Calculated properties

Task: estimate the r2SCAN+rVV10 shifted to the HSE06 gap result for Cs₄S₆SiTc (#1).
Answer: calculated onset above band gap 0.10 eV, onset of direct absorption at 10 per μm 2.50 eV, direct absorption at 589 nm 1.6 per μm and efficiency of an ideal solar cell 0.5 μm thick by direct absorption 17.1 %